First-principles data

formula & symmetry & method & formation energy [eV per atom] \\
\hline
PuCrBaN$_4$ & P$\bar{1}$ & DFT (r2SCAN) & -1.0 \\